{"compound": "Tl2In2SnCl6", "space_group": "C2/m, No. 12", "method": "r²SCAN+rVV10", "zz component of the Tl electric-field-gradient tensor in its principal axis system [×10²¹ V/m²]": 4.13, "asymmetry parameter of the electric field gradient at Tl": 0.34, "zz component of the In electric-field-gradient tensor in its principal axis system [×10²¹ V/m²]": 4.34, "asymmetry parameter of the electric field gradient at In": 0.98, "absolute value of the nuclear quadrupole coupling constant of indium [MHz]": 80.9, "In NQR frequency ν_NQR (highest line) [MHz]": 12.4}
{"compound": "Nb5S2", "space_group": "I4/mmm, No. 139", "method": "rVV10", "electronic density of states near the Fermi level (within about 0.2 eV) [states/eV per atom]": 0.736, "polycrystalline shear modulus in the Voigt-Reuss-Hill approximation [GPa]": 42.90, "VRH Young's modulus [GPa]": 111.8, "elastic constant C11 [GPa]": 253.9, "elastic constant C12 [GPa]": 121.0, "elastic constant C13 [GPa]": 43.54}
{"compound": "TlPrP2Se6", "space_group": "P2_1/c, No. 14", "method": "r²SCAN+rVV10", "E_form [eV atom⁻¹]": -0.8}
{"compound": "Zr6CO", "space_group": "R32, No. 155", "system": "(10-11) facet, Zr termination above C, Zr, Zr and Zr", "method": "r2SCAN", "E_vac − EF [eV]": 3.1}
{"compound": "single-layer α-In2Se3 (octahedral In down) on an As(0001) electrode", "method": "r²SCAN+rVV10", "rigid work of separation [J/m²]": 0.273, "height of the monolayer above the substrate surface [Å]": 3.25, "contact work function [eV]": 4.73, "ΔE_vac on adding the sheet [eV]": -0.829}
{"compound": "ScAlGa", "space_group": "Cmcm, No. 63", "system": "using the ScAlSi cell parameters", "method": "PBEsol", "EPC constant λ": 0.343, "mean free path le of conduction electrons at 300 K [nm]": 6.726}
{"compound": "MgPH", "space_group": "P21/m", "method": "HSE06", "calculated band gap [eV]": 2.7}
{"compound": "MnB4", "space_group": "Pnnm", "method": "r²SCAN+SOC", "Mn orbital magnetic moment (spin quantization axis along c) [Bohr magnetons]": 0.000}
{"compound": "Mg5Zn", "space_group": "Pmma", "method": "r2SCAN", "elastic stiffness C44 [GPa]": 15.9, "elastic stiffness C55 [GPa]": 26.4, "elastic stiffness C66 [GPa]": 16.6}
{"compound": "Sr3Ag3Zn8", "space_group": "Immm, No. 71", "method": "r2SCAN", "unscreened Drude plasma energy [eV]": 4.47, "lowest principal unscreened plasma frequency [eV]": 3.95, "lowest plasmon excitation energy [eV]": 10.35, "plasmonic quality factor −ε1/ε2 at 633 nm": 1.1, "αs (opaque sample) [%]": 27, "T_lum (film thickness 10 nm) [%]": 31}
{"compound": "GaSb (gallium(III) antimonide)", "space_group": "R-3m, No. 166", "method": "r2SCAN", "energy difference ΔE with respect to the zincblende phase [meV per atom]": 84.37}
{"compound": "C17H14FeO3", "space_group": "P-1", "method": "r²SCAN+rVV10", "conduction-band density-of-states effective mass [m_0]": 9.8, "effective density of states in the conduction band at 300 K [cm^-3]": 7.7e+20, "energy separation to the next conduction band [eV]": 0.16, "hole eff. mass [m_0]": 19, "mdh* [m_0]": 11, "effective density of states at the valence band edge at 300 K [cm^-3]": 9.7e+20}
{"compound": "FeCO3 (iron(II) carbonate)", "space_group": "C2/c, No. 15", "method": "r²SCAN+U", "average Bader charge of Fe [e]": 1.55, "average Bader charge of C [e]": 2.38, "average Bader charge of O [e]": -1.31}
{"compound": "TaFe4", "space_group": "I4/m, No. 87", "method": "r²SCAN+SOC", "Fe orbital magnetic moment (spin quantization axis along c) [Bohr magnetons]": 0.059, "orbital moment μL of Ta for spins parallel to the a axis [Bohr magnetons]": -0.041}
{"compound": "ScPt6Ga", "space_group": "P4/mmm, No. 123", "method": "r2SCAN", "wavelength of the reflectance dip [nm]": 740, "reflectivity at the bottom of the spectral dip [%]": 54}
{"compound": "TiCr2Co9", "space_group": "R3m, No. 160", "method": "r2SCAN", "remark": "metallic, and in good metals electrons carry most of the heat", "ratio of bulk to shear moduli (K/G)": 1.77, "longitudinal sound velocity [km s⁻¹]": 5.95, "shear sound velocity [km s⁻¹]": 3.38, "vm [km s⁻¹]": 3.75, "θD [K]": 500, "glass limit of κ_lat [W/(m·K)]": 1.4}